Simulation summary

LDA run on Ga4As3Sb (P-4m2) (remark: doubtful: it includes the strain energy of another functional's geometry) finished: formation enthalpy = -0.24 eV/atom
r2SCAN run on monoclinic Cs₂PuO₂F₄ (C2/m, monoclinic) finished: theoretical minimum direct band gap = 1.69 eV, theoretical band gap with SOC = 1.60 eV
HSE06 run on rhombohedral MnSc₂TiO₆ (R3, rhombohedral) finished: high-frequency dielectric constant ε_∞ = 4.53, refractive index n = 2.13, birefringence Δn = 0.062, below-bandgap Fresnel reflectance = 0.130, electronic part of the polarisability (α_el) = 14.6 Å³ per formula unit
r2SCAN run on rhombohedral Y₈GaSb₃Te₄ (R-3m, rhombohedral), Sn incorporated on the Sb sublattice (SnSb), 1 of 6 replaced finished: density of states N(E) averaged over approximately E_F ± 0.4 eV = 0.270 states/eV per atom
r2SCAN run on Mn2TaGe (I4/mmm) finished: Bader partial charge averaged over Mn sites = 0.21 e, Bader partial charge averaged over Ta sites = 0.53 e, Bader partial charge averaged over Ge sites = -0.94 e
r2SCAN+rVV10 run on cubic GaBi (Fm-3m, cubic) finished: N_4s(E_F) of Ga in states/(eV·Ga atom) = 0.10, N_4p(E_F) of Ga in states/(eV·Ga atom) = 0.31, N_6s(E_F) of Bi in states/(eV·Bi atom) = 0.033, N_6p(E_F) of Bi in states/(eV·Bi atom) = 0.60
r2SCAN with spin–orbit coupling run on trigonal YCu₃S₃ (P-31m, trigonal), holes in the valence band finished: S (300 K, doping 1e+18 cm⁻³) = 519 uV/K, S (300 K, doping 1e+19 cm⁻³) = 323 uV/K, S (300 K, doping 1e+20 cm⁻³) = 145 uV/K, S (300 K, doping 1e+21 cm⁻³) = 71 uV/K
RPBE run on Co5Ni4 (I4/mmm), (301) surface finished: RPBE adsorption energy of O = 0.08 eV, RPBE-calculated adsorption energy E_ads for CO = -1.42 eV, O adsorption energy minus CO adsorption energy (RPBE) = 1.49 eV